Computed values

Crystal, Space group, Functional, Result, experiment
Ni2Y3Si4, "C2/m, no. 12", r²SCAN, mean Bader basin volume (Y) 15.2 Å³; mean Bader basin volume (Ni) 18.2 Å³; mean Bader basin volume (Si) 20.9 Å³, -
ZrMo2O8, C2/c, r²SCAN, bulk modulus 103 GPa, "ZrMo2O8 (α, P-31c): bulk modulus = 17 GPa"
Fe5Mn2Cr, "I4/mmm, no. 139", r²SCAN, nearest neighbours (Cr–Fe) 2.52 Å; nearest neighbours (Fe–Fe) 2.52 Å; nearest neighbours (Mn–Fe) 2.52 Å, -
Sc2Dy3S7, "C2/m, no. 12", r²SCAN, unscreened plasma energy of free electrons 2.05 eV; least unscreened plasma energy over polarisations 0.74 eV; lowest plasmon 1.17 eV; interband onset 0.73 eV; width of clear window above plasmon 0.00 eV; sunlight absorbed by an opaque piece 76 %, -